First-principles data

With the RPA on formation and cohesion (on r2SCAN's orbitals), we obtain for Li3P11 in R3, #146 a formation energy E_f at the RPA level of -0.21 eV atom⁻¹ and an atomisation energy per atom within the random phase approximation (RPA) of 3.14 eV atom⁻¹.